1. AsPO4 (space group Pnma, #62), P 2p core level, reference: CoP, in space group 62: DFT-r2SCAN binding energy EB (E_VBM = 0) 131.15 eV, shift in binding energy 1.65 eV, core-level shift in the initial-state approximation -0.93 eV, final-state contribution to the core-level shift 2.58 eV
2. inverse perovskite Sr3GeO (space group Pnma, #62), O 1s core level, reference: IrO2, in space group 136: DFT-r2SCAN binding energy EB (E_VBM = 0) 529.90 eV, shift in binding energy -0.10 eV, core-level shift in the initial-state approximation -1.08 eV, final-state contribution to the core-level shift 0.98 eV
3. pyrite-type MgTe2 (space group Pa-3), Te 3d5/2 core level: DFT-HSE06 binding energy EB (E_VBM = 0) 569.40 eV
4. La3YO6 (space group Ia-3), O 1s core level: DFT-HSE06 binding energy EB (E_VBM = 0) 525.96 eV
5. chalcopyrite ZnGeAs2, Zn 2p3/2 core level: DFT-HSE06 binding energy EB (E_VBM = 0) 1018.63 eV
6. delafossite AlCuO2 (space group R-3m, #166), O 1s core level, reference: IrO2, in space group 136: DFT-r2SCAN binding energy EB (E_VBM = 0) 530.65 eV, shift in binding energy 0.65 eV, core-level shift in the initial-state approximation -1.38 eV, final-state contribution to the core-level shift 2.03 eV
7. zinc-blende CdTe, Te 3d5/2 core level: DFT-HSE06 binding energy EB (E_VBM = 0) 568.84 eV
8. ordered Sn0.875Ge0.125O2 (space group Immm, #71), Sn 3d5/2 core level: DFT-HSE06 binding energy EB (E_VBM = 0) 481.17 eV
9. stannite ZnCu2GeSe4 (space group I-42m, #121), Se 3d core level, reference: 2H-NbSe2, in space group 194: DFT-r2SCAN binding energy EB (E_VBM = 0) 54.34 eV, shift in binding energy 1.24 eV, core-level shift in the initial-state approximation 0.96 eV, final-state contribution to the core-level shift 0.28 eV
10. InKO (space group C2/m, #12), K 2p3/2 core level: DFT-HSE06 binding energy EB (E_VBM = 0) 292.50 eV
11. Ruddlesden-Popper SnBa2O4, O 1s core level, reference: IrO2, in space group 136: DFT-r2SCAN binding energy EB (E_VBM = 0) 527.64 eV, shift in binding energy -2.36 eV, core-level shift in the initial-state approximation -3.80 eV, final-state contribution to the core-level shift 1.44 eV
12. BaSi7N10 (space group Pc, #7), N 1s core level, reference: TiN, in space group 225: DFT-r2SCAN binding energy EB (E_VBM = 0) 395.96 eV, shift in binding energy -1.21 eV, core-level shift in the initial-state approximation -2.98 eV, final-state contribution to the core-level shift 1.77 eV
13. CaF2 (space group Fm-3m, #225), Ca 2p3/2 core level: DFT-HSE06 binding energy EB (E_VBM = 0) 341.75 eV
14. Ag2SiS3 (space group P21/c, #14), Si 2p core level, reference: silicon, in space group 227: DFT-r2SCAN binding energy EB (E_VBM = 0) 100.65 eV, shift in binding energy 1.86 eV, core-level shift in the initial-state approximation 1.29 eV, final-state contribution to the core-level shift 0.57 eV
15. WO3 (space group Pbcm), W 4f core level, reference: tungsten, in space group 229: DFT-r2SCAN binding energy EB (E_VBM = 0) 33.30 eV, shift in binding energy 1.90 eV, core-level shift in the initial-state approximation 0.42 eV, final-state contribution to the core-level shift 1.48 eV
16. Zr2La2O7 (space group Fd-3m, #227), O 1s core level, reference: IrO2, in space group 136: DFT-r2SCAN binding energy EB (E_VBM = 0) 527.47 eV, shift in binding energy -2.53 eV, core-level shift in the initial-state approximation -3.96 eV, final-state contribution to the core-level shift 1.43 eV
17. V3ZnO7 (space group P-1, #2), O 1s core level: DFT-HSE06 binding energy EB (E_VBM = 0) 527.55 eV
18. SrAgP (space group P63/mmc), P 2p core level, reference: CoP, in space group 62: DFT-r2SCAN binding energy EB (E_VBM = 0) 128.31 eV, shift in binding energy -1.19 eV, core-level shift in the initial-state approximation -1.49 eV, final-state contribution to the core-level shift 0.29 eV
19. BaMg2Sb2 (space group P-3m1), Ba 3d core level, reference: barium, in space group 229: DFT-r2SCAN binding energy EB (E_VBM = 0) 780.01 eV, shift in binding energy -0.49 eV, core-level shift in the initial-state approximation -1.45 eV, final-state contribution to the core-level shift 0.96 eV
20. HfO2 (space group Pca21), Hf 4f core level, reference: hafnium, in space group 194: DFT-r2SCAN binding energy EB (E_VBM = 0) 14.37 eV, shift in binding energy 0.17 eV, core-level shift in the initial-state approximation -1.75 eV, final-state contribution to the core-level shift 1.92 eV
21. 3R beta-CuSCN (space group R3m), Cu 2p3/2 core level: DFT-HSE06 binding energy EB (E_VBM = 0) 930.01 eV
22. MoCaO3 (space group Pnma, #62), Ca 2p3/2 core level: r2SCAN+U binding energy EB (E_VBM = 0) 347.53 eV
23. Ba2VO9P2 (space group C2/c, #15), V 2p3/2 core level: DFT-HSE06 binding energy EB (E_VBM = 0) 513.39 eV
24. Ca2BiF (space group P21/c), Ca 2p core level, reference: calcium, in space group 225: DFT-r2SCAN binding energy EB (E_VBM = 0) 346.32 eV, shift in binding energy 0.12 eV, core-level shift in the initial-state approximation -0.96 eV, final-state contribution to the core-level shift 1.07 eV
25. orthorhombic BaGeO3, O 1s core level, reference: IrO2, in space group 136: DFT-r2SCAN binding energy EB (E_VBM = 0) 528.24 eV, shift in binding energy -1.76 eV, core-level shift in the initial-state approximation -3.78 eV, final-state contribution to the core-level shift 2.02 eV
26. gamma-Sn2Bi2O7, O 1s core level, reference: IrO2, in space group 136: DFT-r2SCAN binding energy EB (E_VBM = 0) 528.01 eV, shift in binding energy -1.99 eV, core-level shift in the initial-state approximation -3.03 eV, final-state contribution to the core-level shift 1.04 eV
27. ordered Mg0.5Zn0.5SiP2 (space group I-4, #82), Si 2p3/2 core level: DFT-HSE06 binding energy EB (E_VBM = 0) 99.54 eV
28. Ca2Ru2O7 (space group Fd-3m), O 1s core level, reference: IrO2, in space group 136: DFT-r2SCAN binding energy EB (E_VBM = 0) 528.28 eV, shift in binding energy -1.72 eV, core-level shift in the initial-state approximation -2.00 eV, final-state contribution to the core-level shift 0.28 eV
29. V2CaO4 (space group P21/c, #14), Ca 2p3/2 core level: r2SCAN+U binding energy EB (E_VBM = 0) 347.42 eV
30. SnCu2BaS4 (space group P3121, #152), Ba 3d core level, reference: barium, in space group 229: DFT-r2SCAN binding energy EB (E_VBM = 0) 780.04 eV, shift in binding energy -0.46 eV, core-level shift in the initial-state approximation -1.80 eV, final-state contribution to the core-level shift 1.34 eV
31. AlSc3O6 (space group R-3, #148), Sc 2p core level, reference: scandium, in space group 194: DFT-r2SCAN binding energy EB (E_VBM = 0) 398.35 eV, shift in binding energy 0.05 eV, core-level shift in the initial-state approximation -2.70 eV, final-state contribution to the core-level shift 2.75 eV
32. HfTi3O8 (space group P-1), Hf 4f core level, reference: hafnium, in space group 194: DFT-r2SCAN binding energy EB (E_VBM = 0) 13.80 eV, shift in binding energy -0.40 eV, core-level shift in the initial-state approximation -2.12 eV, final-state contribution to the core-level shift 1.72 eV